Formula, System, Functional, Result
zircon-type scandium vanadate, mobile electrons, PBEsol on HSE06 bands, drift mobility at 300 K 30 cm²/(V s); weighted mobility at 300 K 34 cm²/(V s); diffusion coefficient at 300 K 0.78 cm²/s; momentum relaxation time at 300 K 19 fs; acoustic branches share of resistance to nearest 5 percent 0.00; conductivity mass at 300 K 1.1 m_e
double perovskite YSr2SbO6, mobile electrons, HSE06 + SOC, "highest power factor over relaxation time (with a coefficient of at least 100 microvolt per K, 300 K) 2.7 ×10¹⁰ W/(m K² s); highest power factor over relaxation time (with a coefficient of at least 100 microvolt per K, 600 K) 19 ×10¹⁰ W/(m K² s)"